monoclinic Bi2Sb2Se3Te3 (Cm, No. 8) by LDA → unit cell volume (20 atoms) 581.4 Å³
monoclinic Ba3Ca2Si2N6 (C2/c, No. 15) by r2SCAN+rVV10 → unit cell volume 884.5 Å³, number of formula units Z 4
FeCoB (Ima2) by HSEsol → cell volume V 108.0 Å³, number of formula units Z 4
γ-Ge3N4 (Fd-3m) by r2SCAN+rVV10 → volume of the conventional unit cell 551.6 Å³, number of atoms in the cell 56
tetragonal Ti-Ru-Ni-Ag compound Ti2RuNi2Ag5 (P4/mmm, No. 123) by PBEsol → unit cell volume 148.2 Å³, number of formula units Z 1
BaGa2Te2Se2 (Cccm) by r2SCAN+rVV10 → unit cell volume 899.9 Å³, number of atoms in the cell 28
MnNi2CuN (P4/mmm) by LDA (remark: not the ground state) → unit cell volume 50.72 Å³, number of formula units Z 1
orthorhombic K3SbS4 by PBEsol → cell volume (32 atoms) 912.3 Å³